Simulation summary

With PET-OMAD-S (machine-learned potential), we obtain for Hf2ZrC2 (#166) a minimum optical phonon frequency ω_min at the Γ point (imaginary modes negative) of 99.23 1/cm.

With GGA-PBEsol, we obtain for Ti5Cu3 (#123) a minimum optical phonon frequency ω_min at the Γ point (imaginary modes negative) of 84.99 1/cm.

Calculations on K2NaAuF6 (#225) with HSE (remark: doubtful: a missing or small moment may come from starting with too little spin, or none) yield a minimum optical phonon frequency ω_min at the Γ point (imaginary modes negative) of -2293 1/cm.

With r²SCAN, we obtain for Cu2SnTe3 (#44) (+3% biaxial strain in the (010) plane, other dimensions held) a minimum optical phonon frequency ω_min at the Γ point (imaginary modes negative) of 50.16 1/cm.